DFT results

CHGNet 0.3.0 (machine-learned potential) gives TeMoO6 (P4/mbm) a unit cell volume (Z = 2) of 219.8 Å³. r²SCAN predicts that Hf2TaN2 (P4/nmm) has a unit cell volume of 130.6 Å³ and a number of formula units Z of 2. LDA gives Sn2SSe3 (P3m1) a cell volume V of 144.4 Å³, a number of formula units Z of 1 and a volume per atom of 24.07 Å³. r²SCAN predicts that orthorhombic magnesium indium chromium oxide (MgInCrO4) (Imma, #74) has a cell volume V (Z = 4) of 324.0 Å³ and a volume per atom of 11.57 Å³. LDA gives tetragonal copper aluminum iodide (CuAlI4) (I-4, #82) a unit cell volume of 400.0 Å³ and a number of atoms in the cell of 12. GGA-PBE gives Hf3TiO8 (I-42m) a unit cell volume of 265.3 Å³ and a number of formula units Z of 2. HISS predicts that monoclinic Mg2ZnCd3Se4Te2 (Cm, #8) has a volume of the conventional unit cell of 693.3 Å³ and a number of formula units Z of 2. r²SCAN gives tetragonal LuMg3 intermetallic (P-4m2, #115) a cell volume V (12 atoms) of 292.3 Å³ and a volume per atom of 24.36 Å³. rev-vdW-DF2 gives trigonal hafnium titanium telluride (Hf2TiTe6) (P-31m, #162) a conventional cell volume of 258.7 Å³ and a number of atoms in the cell of 9. BEEF-vdW predicts that Li4Co (I4/m) has a volume of the conventional unit cell of 151.5 Å³ and a number of atoms in the cell of 10. r²SCAN predicts that orthorhombic calcium palladium germanide (Ca2PdGe) (Amm2, #38) has a cell volume (Z = 2) of 201.0 Å³. r2SCAN+D4 predicts that monoclinic HfMoO4(TeO3) (P2_1/m, #11) has a unit-cell volume of 336.2 Å³ and a number of atoms in the cell of 20. r²SCAN predicts that orthorhombic beryllium titanium oxide (Be2Ti3O8) (Cmce, #64) has a volume of the unit cell (52 atoms) of 490.9 Å³. PET-OMat-S (machine-learned potential) predicts that GeTeO4 (Cmmm) has a unit cell volume (Z = 2) of 147.4 Å³. r²SCAN gives tetragonal Rb2MgGeTe4 (I-42m, #121) a unit cell volume of 574.6 Å³ and a number of atoms in the cell of 16. r2SCAN+rVV10 predicts that GaBr2I (P-1) has a cell volume (8 atoms) of 277.5 Å³ and a volume per atom of 34.69 Å³.